compound  symmetry  system  functional  result
LiSrInF6  P312  -  DFT (r2SCAN)  electron density of states mass 0.64 m_e; effective density of conduction states at 300 K 1.3e+19 per cm³; distance to the next conduction band 3.94 eV; hole mass 13 m_e; hole density of states mass 29 m_e; effective density of valence states at 300 K 3.8e+21 per cm³
PtS2  R-3m  -  HSE06 + spin-orbit coupling  undoped carriers of each sign (900 K) 3.4e+16 per cm³
PbGeSi2O8  Immm  -  PET-OMat-S (machine-learned potential)  lowest optical phonon at the zone centre (negative if imaginary) -28.94 cm⁻¹
GaCsSe3  P21/c  -  r2SCAN+rVV10  bulk modulus 15 GPa
RuV2B2  P4/mbm  -  DFT (r2SCAN)  quadrupole coupling size (Ru) 118 MHz; highest NQR line (Ru) 35.4 MHz; field gradient Vzz (B) 0.13 ×10²¹ V/m²; field gradient's asymmetry (B) 0.09; quadrupole coupling size (B) 0.126 MHz; highest NQR line (B) 0.063 MHz
scheelite-type BaMoO4  I41/a  -  DFT (r2SCAN)  elastic constant (C16) -11.5 GPa
ScCuS2  C2/m  T = 600 K  DFT (r2SCAN)  cubic forces at classical thermal displacements percent of harmonic 30; four phonon percent of heat carrying phonons scattering 21; tunnelling percent of conductivity 18
B2 IrAl  Pm-3m  -  DFT (r2SCAN)  phonon energy below which half of the resistivity at 77 K lies 14 meV